Density: theory against experiment

### Th3P4-type Ce3S4
| source | value | notes |
|---|---|---|
| r²SCAN | 5.57 g/cm³ | calculated |
| PBE | 5.82 g/cm³ | calculated |
| experiment | 5.675 g/cm³ | Th3P4 type |

### Co9S8 (Fm-3m)
| source | value | notes |
|---|---|---|
| r2SCAN+rVV10 | 5.76 g/cm³ | calculated |
| r²SCAN | 5.69 g/cm³ | calculated |
| PBE | 5.57 g/cm³ | calculated |
| experiment | 5.34 g/cm³ | pentlandite, X-ray cell |
| experiment | 5.22 g/cm³ | cobalt pentlandite, from X-ray cell, natural mineral |
| experiment | 5.321 g/cm³ | pycnometry |

### Ti2GeC MAX phase (P63/mmc)
| source | value | notes |
|---|---|---|
| r²SCAN | 5.63 g/cm³ | calculated |
| PBEsol | 5.76 g/cm³ | calculated |
| PBE | 5.57 g/cm³ | calculated |
| experiment | 5.68 g/cm³ | theoretical density from lattice parameters |

### Li13Sn5 (P-3m1)
| source | value | notes |
|---|---|---|
| PBE | 3.49 g/cm³ | calculated |
| r2SCAN+rVV10 | 3.54 g/cm³ | calculated |
| r²SCAN | 3.51 g/cm³ | calculated |
| experiment | 3.46 g/cm³ | - |

### rinneite (K3NaFeCl6)
| source | value | notes |
|---|---|---|
| r2SCAN+U+rVV10 | 2.43 g/cm³ | calculated |
| experiment | 2.35 g/cm³ | rinneite, specific gravity |
| experiment | 2.3 g/cm³ | rinneite |
| experiment | 2.34 g/cm³ | rinneite |

### scheelite-type NH4ReO4 (I41/a)
| source | value | notes |
|---|---|---|
| r2SCAN+rVV10 | 4.12 g/cm³ | calculated |
| experiment | 3.97 g/cm³ | - |

### cubic Sc2O3 (Ia-3)
| source | value | notes |
|---|---|---|
| PBE0 | 3.86 g/cm³ | calculated |
| HSE06 | 3.86 g/cm³ | calculated |
| PBEsol | 3.907 g/cm³ | calculated |
| experiment | 3.864 g/cm³ | powder, given as specific gravity |
| experiment | 3.89 g/cm³ | D5_3 |

### Sc2Fe3Si5 (P4/mnc)
| source | value | notes |
|---|---|---|
| r²SCAN | 4.95 g/cm³ | calculated |
| experiment | 4.82 g/cm³ | - |

### Mn5(HPO4)2(PO4)2·4H2O (C2/c)
| source | value | notes |
|---|---|---|
| r2SCAN+U | 3.19 g/cm³ | calculated |
| experiment | 3.19 g/cm³ | hureaulite, monoclinic, specific gravity of mineral |
| experiment | 3.149 g/cm³ | hureaulite, single crystal, natural mineral, specific gravity |
| experiment | 3.23 g/cm³ | hureaulite, single crystal, calculated from measured cell, X-ray cell |

### (NH4)2SiF6 (Fm-3m)
| source | value | notes |
|---|---|---|
| rev-vdW-DF2 | 1.82 g/cm³ | calculated |
| experiment | 2.01 g/cm³ | - |

### Rh7B3 (P63mc)
| source | value | notes |
|---|---|---|
| revTPSS | 10.96 g/cm³ | calculated |
| r²SCAN | 10.78 g/cm³ | calculated |
| experiment | 10.823 g/cm³ | X-ray |

### chalcopyrite CuGaSe2 (I-42d)
| source | value | notes |
|---|---|---|
| HSE06 | 5.457 g/cm³ | calculated |
| PBEsol | 5.616 g/cm³ | calculated |
| LDA | 5.764 g/cm³ | calculated |
| experiment | 5.56 g/cm³ | chalcopyrite |
| experiment | 5.57 g/cm³ | chalcopyrite, X-ray density, X-ray diffraction |
| experiment | 5.45 g/cm³ | chalcopyrite |

### TiO2-OI (Pbca)
| source | value | notes |
|---|---|---|
| r2SCAN+U | 4.76 g/cm³ | calculated |
| HSE06 | 4.66 g/cm³ | calculated |
| r²SCAN | 4.61 g/cm³ | calculated |
| experiment | 4.12 g/cm³ | brookite, X-ray |

### BaUO4 (Pbcm)
| source | value | notes |
|---|---|---|
| r2SCANh | 7.55 g/cm³ | calculated |
| r²SCAN | 7.49 g/cm³ | calculated |
| r2SCAN+rVV10 | 7.6 g/cm³ | calculated |
| experiment | 7.56 g/cm³ | orthorhombic, 298 K |

### LiCN (Pnma)
| source | value | notes |
|---|---|---|
| PBE | 1 g/cm³ | calculated |
| HSE06 | 1.019 g/cm³ | calculated |
| PBEsol | 1.049 g/cm³ | calculated |
| experiment | 1.075 g/cm³ | 298 K |
| experiment | 1.0755 g/cm³ | orthorhombic |
| experiment | 1.025 g/cm³ | orthorhombic |

### γ-MnO(OH)
| source | value | notes |
|---|---|---|
| PBEsol | 4.5 g/cm³ | calculated |
| PBE | 4.19 g/cm³ | calculated |
| r²SCAN | 4.32 g/cm³ | calculated |
| experiment | 4.33 g/cm³ | manganite, from specific gravity |